r2SCAN run on V3Ru4Ge [R-3m] finished: unit cell volume (hexagonal axes, Z = 3) = 320.6 Å³
PBE run on Heusler Pd2HfAl [Fm-3m, cubic] finished: cell volume = 266.2 Å³, number of formula units Z = 4
PET-MAD-S 1.6 (machine-learned potential) run on ordered Cd0.25Zn0.75S0.25Te0.75 [Pmm2, orthorhombic] finished: unit-cell volume (8 atoms) = 219.7 Å³
MACE-MPA-0 (a learned potential that was trained on PBE), at its own relaxed structure and not DFT's run on PrH2 [Fm-3m] finished: cell volume V = 169.6 Å³, number of atoms in the cell = 12, volume per atom = 14.13 Å³
EAM (force field) run on CoCu [P4/mmm] finished: volume of the unit cell (2 atoms) = 22.86 Å³, volume per atom = 11.43 Å³
PBEsol run on Zr6FeGa2 [P-62m, hexagonal] finished: volume of the conventional unit cell (Z = 1) = 172.0 Å³, volume per atom = 19.11 Å³
optB88-vdW run on WReS2Se2 [P3m1, trigonal] finished: volume of the unit cell (6 atoms) = 118.5 Å³
r2SCAN run on Na3GaS3 [P21/c, monoclinic] finished: volume of the unit cell = 626.9 Å³, number of atoms in the cell = 28, volume per atom = 22.39 Å³
r²SCAN+rVV10 run on SrRhF6 [R-3] finished: volume of the unit cell (hexagonal axes, Z = 3) = 352.2 Å³
PBEsol run on La3In2Ga [P-3m1, trigonal] finished: volume of the unit cell = 169.4 Å³, number of atoms in the cell = 6, volume per atom = 28.24 Å³
WC run on YAl3 [Fm-3m] finished: cell volume (Z = 4) = 312.3 Å³
PBEsol run on Pt2TiCu9 [P4/mmm] finished: unit-cell volume = 149.8 Å³, number of formula units Z = 1
MACE-MPA-0 (machine-learned potential) run on Li3InF6 [Fm-3m, cubic] finished: unit-cell volume = 545.7 Å³, number of formula units Z = 4
r2SCAN run on BiCl3 [P63/m, hexagonal] finished: conventional cell volume (Z = 2) = 211.1 Å³
r²SCAN+rVV10 run on C9H11NO5 [P21, monoclinic] finished: cell volume (52 atoms) = 438.9 Å³
r2SCAN run on RbPaF6 [P-31c, trigonal] finished: conventional cell volume (16 atoms) = 348.8 Å³
PBE run on cubic Cu3N finished: unit cell volume (Z = 1) = 56.12 Å³
r2SCAN run on Mg13Cu15Be5 [Cm, monoclinic] finished: unit cell volume = 939.8 Å³, number of formula units Z = 2
r²SCANh run on SrCaHf2Ta4O12 [P21/m, monoclinic] finished: conventional cell volume = 500.0 Å³, number of formula units Z = 2
GFN1-xTB (tight binding) run on GaAlP2 [P-4m2] finished: cell volume (4 atoms) = 87.65 Å³
PET-OMAD-S (machine-learned potential) run on SrPd2P4 [I4/mmm] finished: cell volume = 266.2 Å³, number of formula units Z = 2, volume per atom = 19.02 Å³
BEEF-vdW run on CdSnTeO6 [P312, trigonal] finished: cell volume V = 123.2 Å³, number of atoms in the cell = 9
MEAM (force field) run on L12 Pt3Cu [Pm-3m, cubic] finished: conventional cell volume = 57.50 Å³, number of atoms in the cell = 4
r²SCAN+rVV10 run on W17Mo3S38 [Imm2] finished: volume of the unit cell (116 atoms) = 2169 Å³